Calculated properties

Crystal, Symmetry, Functional, Remark, Result
Au2Ag7PdSn2, Cm, DFT-HSE06, -, unit cell volume (Z = 2) 437.7 Å³
SrCd2Al2, I4/mmm, r²SCAN+rVV10, -, unit-cell volume (Z = 2) 236.0 Å³
GaAl2B2N5, R3m, PET-OMat-S (machine-learned potential), -, cell volume (hexagonal axes) 270.3 Å³; number of formula units Z 3
Ti5Ru3, P4/mmm, vdW-DF-C09, -, unit cell volume (Z = 1) 117.6 Å³
Y4AlBi, F-43m, DFT-r2SCAN, -, volume of the unit cell (Z = 16) 2807 Å³
Fe4O5, Cmcm, PBE+D3, D3 may have made this false, volume of the conventional unit cell 359.3 Å³; number of formula units Z 4
Cs2PdF3I, Amm2, DFT-HSE06, -, unit-cell volume 388.6 Å³; number of atoms in the cell 14
Cr4OF11, C2, r²SCAN+U, -, unit-cell volume 366.1 Å³; number of formula units Z 2